Simulation summary

rhombohedral ZrHSCl [R3m] was studied in r2SCAN+rVV10, where its ΔE_hull equals 0.0 meV/atom, its cohesive energy equals 4.76 eV per atom and its density equals 3.90 g/cm^3. Chromium-site copper in L12 CrPt3 (1 of 8 replaced) was studied in r2SCAN (remark: doubtful), where its ΔE_sub equals 0.8 eV. Within the study of adsorption in HSE06+D4 (starting from r2SCAN's structures), kesterite-type Ag2ZnGeS4(110) surface is found to have an adsorption energy E_ads of CO calculated using HSE06 with the D4 dispersion correction of -0.52 eV. monoclinic zinc diazide [C2] was studied in r2SCAN, where its F_vib(50 K) equals 108 meV/atom, its F_vib(100 K) equals 105 meV/atom, its F_vib(200 K) equals 92 meV/atom, its F_vib(298 K) equals 73 meV/atom, its F_vib(600 K) equals -17 meV/atom and its F_vib(1000 K) equals -186 meV/atom. tetragonal Na3GaI4 [I4/mmm] (uniaxial strain ∥ [110]: -1.5%) was studied in PBEsol, where its strain energy per atom equals 0.486 meV/atom and its σ_uniaxial (tensile > 0) equals -0.285 GPa. Conduction electrons in rhombohedral LaZr3F15 [R3m] was studied in HSE06 with spin–orbit coupling (remark: The electrons are so heavy that they may hop rather than move in bands, which the calculation assumes), where its Seebeck coefficient at 900 K and a carrier concentration of 1e+18 cm⁻³ equals -863 μV K⁻¹, its Seebeck coefficient at 900 K and a carrier concentration of 1e+19 cm⁻³ equals -665 μV K⁻¹, its Seebeck coefficient at 900 K and a carrier concentration of 1e+20 cm⁻³ equals -466 μV K⁻¹ and its Seebeck coefficient at 900 K and a carrier concentration of 1e+21 cm⁻³ equals -268 μV K⁻¹. Within r2SCAN, tetragonal Rb2NpF8 [I4/mmm] is found to have a B0 of 18 GPa. Within vdW-DF2, hexagonal close-packed osmium is found to have a speed of sound for longitudinal waves of 5.41 km/s, a shear wave velocity of 3.19 km/s and a θD of 424 K. Measurements on it find a longitudinal speed of sound of 5.75 km/s (polycrystal, 293 K), a transverse speed of sound of 3340 m/s, or 3.34 km/s (hcp) and a Debye temperature of 500 K (0 K).